Computed values

| Compound | Symmetry | Functional | Remark | Highest-frequency Γ mode without LO–TO splitting [cm^-1] |
|---|---|---|---|---|
| tetragonal Pd5SnSe2 | I4/mmm, no. 139 | r2SCAN+D3(BJ) | without LO-TO splitting | 225 |